Computed values

Formula & Method & Energy separation to the next band at the valence band maximum [eV] \\
\hline
α-germanium nitride & a calculation of effective masses (r2SCAN on HSE06's structure, without spin-orbit coupling) & 0.55 \\